{"formula": "HfZr5GaSb2", "sg": "Amm2, orthorhombic", "xc": "DFT (PBEsol)", "volume of the conventional unit cell (18 atoms) [Å³]": 381.6, "volume per atom [Å³]": 21.20}